{"compound": "titanium vanadium indium carbide Ti₄V₂In₃C₃", "space_group": "No. 15", "method": "DFT (r2SCAN)", "unit cell volume [Å³]": 689.8, "number of atoms in the cell": 48, "volume per atom [Å³]": 14.37}
{"compound": "molybdenum telluride Mo₂Te₃", "space_group": "No. 148", "method": "r²SCAN+rVV10", "unit cell volume (hexagonal axes) [Å³]": 1132, "number of formula units Z": 9, "volume per atom [Å³]": 25.15}
{"compound": "Ga5AlSb6", "space_group": "P3m1", "method": "SevenNet-l3i5 (machine-learned potential)", "unit cell volume [Å³]": 358.5, "number of formula units Z": 1}
{"compound": "Nb₂MnFe₃ intermetallic", "space_group": "No. 166", "method": "DFT (r2SCAN)", "unit cell volume (hexagonal axes, Z = 3) [Å³]": 247.1, "volume per atom [Å³]": 13.73}
{"compound": "CsKAgAs", "space_group": "Ama2", "method": "r²SCAN+SOC", "unit cell volume [Å³]": 541.4, "number of atoms in the cell": 16, "volume per atom [Å³]": 33.84}
{"compound": "Mg₃Ir intermetallic", "space_group": "No. 194", "method": "DFT (PBEsol)", "unit cell volume [Å³]": 146.4, "number of atoms in the cell": 8}
{"compound": "BaSrTiO4", "space_group": "I4mm", "method": "PBE+U", "unit cell volume [Å³]": 208.8, "number of formula units Z": 2}
{"compound": "beryllium zinc mercury sulfide BeZn₃Hg₃S₇", "space_group": "No. 160", "method": "PET-OMat-S (machine-learned potential)", "unit cell volume (hexagonal axes) [Å³]": 925.8, "number of atoms in the cell": 42}